First-principles data

AlInMgO4 (P4122, #91) by r2SCAN meta-GGA -> rms displacement of O along c at 298 K 0.071 angstrom, root-mean-square displacement of oxygen perpendicular to the c axis at 298 K 0.069 angstrom